Formula  Symmetry  Functional  Wavelength of the reflectance dip [nm]  R$_{min}$ at the reflectivity dip [%]
Mg$_3$TiIr$_2$  Fd$\bar{3}$m  r2SCAN  690  47
Sc$_2$MgPt$_4$In  P4/mmm  r2SCAN  390  30